DFT results

Mn₂EuKO₆ (space group P4/mmm, tetragonal) | HSE06 | computed band gap 1.60 eV
WC-type niobium(III) nitride, at 1.5 GPa | LDA (VWN) | density of states within about 0.2 eV of the Fermi level 0.123 states/eV per atom
LaNi5Sb3 (space group Cmcm) | r2SCAN | magnetic moment 0.00 μB per atom
Ba₃Ti₂O₈ (space group P1, triclinic) | HSE06 | computed least direct gap 3.58 eV
RbHgAs (space group P63/mmc) | r2SCAN+rVV10 | computed band gap 0.00 eV
K2Al2As2O7 (space group R-3m) | r2SCAN+rVV10 | formation energy -2.33 eV per atom
half-Heusler BiRhZr | PBE | density 10.02 g/cm³ | energy above competing phases -162 meV/atom | cohesive energy 5.53 eV/atom
orthorhombic chromium monoboride, -2% uniaxial strain along [010] | r2SCAN | lowest optical phonon at the zone centre (negative if imaginary) 297.4 cm⁻¹
Co₂MgB₂ (space group Cmmm, orthorhombic) | r2SCAN | formation energy -0.18 eV per atom
Pb₃S₂I₂ (space group C2/m, monoclinic) | rev-vdW-DF2 | formation energy -0.61 eV per atom
potassium hexafluorovanadate(V) (space group R3̄, rhombohedral) | r2SCAN+rVV10 | static dielectric constant 6.3
AgBI4 (space group I-4), temperature: 300, bands: hse06, carriers: holes, doping: 19 | AMSET (r2SCAN's bands fitted to HSE06's, with spin-orbit coupling) | share of polar phonons in the pure crystal's scattering of holes at 300 K 92 % | rate at which polar phonons scatter holes in the pure crystal at 300 K 150.4 per ps | Seebeck coefficient with 10¹⁹ holes per cm³ at 300 K by AMSET 309 μV/K